DFT results

Formula  Space group  Theory  Result
Ga2Ge  P2/c  r2SCAN meta-GGA  cell volume V (72 atoms) 1483 Å³; volume per atom 20.60 Å³
Ga3AlP3N  R3m  GFN1-xTB (tight binding)  volume of the conventional unit cell (hexagonal axes) 474.8 Å³; number of atoms in the cell 24
In5CoY  P4/mmm  HSE06 hybrid DFT  unit cell volume 153.3 Å³; number of formula units Z 1
MoAs2S  C2/m  r2SCAN meta-GGA  cell volume 321.9 Å³; number of formula units Z 4
Zn5In2Te4Se4  C2  DFT (PBEsol)  volume of the unit cell 817.6 Å³; number of formula units Z 2
TiAg4Se2S2  P-421m  DFT-LDA  volume of the unit cell 382.9 Å³; number of formula units Z 2; volume per atom 21.27 Å³
Mg2Sr11Si10  C2/m  r2SCAN meta-GGA  unit cell volume (Z = 2) 1292 Å³; volume per atom 28.08 Å³
quartz-type AlAsO4  -  PET-OMat-S (machine-learned potential)  volume of the unit cell (Z = 3) 262.6 Å³